Q: What does r²SCAN give for NaSr2ReO6 [#14]?
A: The electron density of states mass is 1.9 m_e, the effective density of conduction states at 300 K is 6.4e+19 per cm³, the distance to the next conduction band is 0.00 eV, the hole mass is 15 m_e, the hole density of states mass is 18 m_e and the effective density of valence states at 300 K is 1.9e+21 per cm³.

Q: What does r²SCAN give for Na2TmWO4(PO4) [#73]?
A: The electron density of states mass is 4.8 m_e, the effective density of conduction states at 300 K is 2.7e+20 per cm³, the distance to the next conduction band is 0.00 eV, the hole mass is 11 m_e, the hole density of states mass is 12 m_e and the effective density of valence states at 300 K is 1.1e+21 per cm³.

Task: estimate the r2SCAN+rVV10 result for RbBiSe2 [R-3m].
Answer: electron density of states mass 0.30 m_e, effective density of conduction states at 300 K 4.1e+18 per cm³, distance to the next conduction band 1.30 eV, hole mass 1.3 m_e, hole density of states mass 11 m_e and effective density of valence states at 300 K 8.6e+20 per cm³

Q: What does r2SCAN+rVV10 give for Pb2CdUS6 [#146]?
A: The electron density of states mass is 33 m_e, the effective density of conduction states at 300 K is 4.7e+21 per cm³, the distance to the next conduction band is 0.21 eV, the hole mass is 3.6 m_e, the hole density of states mass is 12 m_e and the effective density of valence states at 300 K is 1e+21 per cm³.

Q: What does r²SCAN give for Ca3In2P4 [#15]?
A: The electron density of states mass is 2.3 m_e, the effective density of conduction states at 300 K is 8.6e+19 per cm³, the distance to the next conduction band is 0.09 eV, the hole mass is 0.38 m_e, the hole density of states mass is 0.41 m_e and the effective density of valence states at 300 K is 6.7e+18 per cm³.

Task: estimate the r2SCAN+rVV10 result for Fr2LiSmI6 [#225].
Answer: electron density of states mass 3.5 m_e, effective density of conduction states at 300 K 1.6e+20 per cm³, distance to the next conduction band 0.00 eV, hole mass 1.2 m_e, hole density of states mass 5.1 m_e and effective density of valence states at 300 K 2.9e+20 per cm³

Task: estimate the r2SCAN+U result for MnFeTi(PO4)3 [#161].
Answer: electron density of states mass 14 m_e, effective density of conduction states at 300 K 1.3e+21 per cm³, distance to the next conduction band of its spin 0.06 eV, hole mass 4.8 m_e, hole density of states mass 10 m_e and effective density of valence states at 300 K 8e+20 per cm³

Task: estimate the r²SCAN result for FrLaNb2O7 [#123].
Answer: electron density of states mass 1.4 m_e, effective density of conduction states at 300 K 4e+19 per cm³, distance to the next conduction band 0.04 eV, hole mass 3.1 m_e, hole density of states mass 5.9 m_e and effective density of valence states at 300 K 3.6e+20 per cm³

Task: estimate the r2SCAN+rVV10 result for HgZrI2 [#160].
Answer: electron density of states mass 2.3 m_e, effective density of conduction states at 300 K 8.5e+19 per cm³, distance to the next conduction band 0.71 eV, hole mass 0.66 m_e, hole density of states mass 2.2 m_e and effective density of valence states at 300 K 8.4e+19 per cm³

Task: estimate the r²SCAN result for FrHPO3F [#2].
Answer: electron density of states mass 0.44 m_e, effective density of conduction states at 300 K 7.4e+18 per cm³, distance to the next conduction band 2.40 eV, hole mass 7.6 m_e, hole density of states mass 7.9 m_e and effective density of valence states at 300 K 5.6e+20 per cm³

Task: estimate the r2SCAN+rVV10 result for C8H7N3O3S [P-1].
Answer: electron density of states mass 6.5 m_e, effective density of conduction states at 300 K 4.1e+20 per cm³, distance to the next conduction band 0.07 eV, hole mass 5.8 m_e, hole density of states mass 5.9 m_e and effective density of valence states at 300 K 3.6e+20 per cm³

Q: What does r²SCAN give for K3NpF6 [#14]?
A: The electron density of states mass is 0.36 m_e, the effective density of conduction states at 300 K is 5.4e+18 per cm³, the distance to the next conduction band of its spin is 0.37 eV, the distance to the conduction bottom of the other spin is 0.13 eV, the hole density of states mass is 30 m_e and the effective density of valence states at 300 K is 4.1e+21 per cm³.